HoAl2 (space group Fd-3m) by r2SCAN → mean Bader basin volume V_Bader of Ho 18.0 Å³, mean Bader basin volume V_Bader of Al 20.7 Å³
La2Rh4AlGe3 (lanthanum rhodium aluminum germanide) (space group P-4m2, No. 115) by r2SCAN → mean Bader basin volume V_Bader of La 20.8 Å³, mean Bader basin volume V_Bader of Rh 21.5 Å³, mean Bader basin volume V_Bader of Al 8.3 Å³, mean Bader basin volume V_Bader of Ge 16.6 Å³
Na2BO2(OH) (space group Pnma) by r2SCAN → mean Bader basin volume V_Bader of Na 8.5 Å³, mean Bader basin volume V_Bader of H 1.3 Å³, mean Bader basin volume V_Bader of B 1.7 Å³, mean Bader basin volume V_Bader of O 17.7 Å³
C13H19ClINO (space group P-1, No. 2) by r2SCAN+rVV10 → mean Bader basin volume V_Bader of C 9.7 Å³, mean Bader basin volume V_Bader of H 6.2 Å³, mean Bader basin volume V_Bader of O 19.7 Å³, mean Bader basin volume V_Bader of N 9.6 Å³, mean Bader basin volume V_Bader of I 53.8 Å³, mean Bader basin volume V_Bader of Cl 31.7 Å³
K6ZnO4 (potassium zinc oxide) (space group P63mc, No. 186) by r2SCAN → mean Bader basin volume V_Bader of K 19.3 Å³, mean Bader basin volume V_Bader of Zn 10.9 Å³, mean Bader basin volume V_Bader of O 18.4 Å³
LaBiS3 (lanthanum bismuth sulfide) (space group P21/m, No. 11) by r2SCAN+rVV10 → mean Bader basin volume V_Bader of La 20.7 Å³, mean Bader basin volume V_Bader of Bi 21.8 Å³, mean Bader basin volume V_Bader of S 27.1 Å³
C14H20N2O4 (space group C2/c, No. 15) by r2SCAN+rVV10 → mean Bader basin volume V_Bader of C 8.6 Å³, mean Bader basin volume V_Bader of H 5.6 Å³, mean Bader basin volume V_Bader of O 17.0 Å³, mean Bader basin volume V_Bader of N 12.2 Å³
intermetallic VFeAl12 (space group Amm2, No. 38) by r2SCAN → mean Bader basin volume V_Bader of V 17.3 Å³, mean Bader basin volume V_Bader of Fe 30.7 Å³, mean Bader basin volume V_Bader of Al 14.0 Å³
Sr4CaNb3O12 (strontium calcium niobium oxide) (space group Im-3m, No. 229) by r2SCAN → mean Bader basin volume V_Bader of Sr 17.3 Å³, mean Bader basin volume V_Bader of Ca 9.9 Å³, mean Bader basin volume V_Bader of Nb 9.1 Å³, mean Bader basin volume V_Bader of O 14.1 Å³
Zn2CrN3 (zinc chromium nitride) (space group Cmc21, No. 36) by r2SCAN → mean Bader basin volume V_Bader of Zn 10.4 Å³, mean Bader basin volume V_Bader of Cr 8.0 Å³, mean Bader basin volume V_Bader of N 13.0 Å³
intermetallic CoNi (space group I41/amd, No. 141) by r2SCAN → mean Bader basin volume V_Bader of Co 10.5 Å³, mean Bader basin volume V_Bader of Ni 10.8 Å³
intermetallic Fe2Ni9Pd (space group P4/mmm, No. 123) by r2SCAN → mean Bader basin volume V_Bader of Fe 10.1 Å³, mean Bader basin volume V_Bader of Ni 11.0 Å³, mean Bader basin volume V_Bader of Pd 14.5 Å³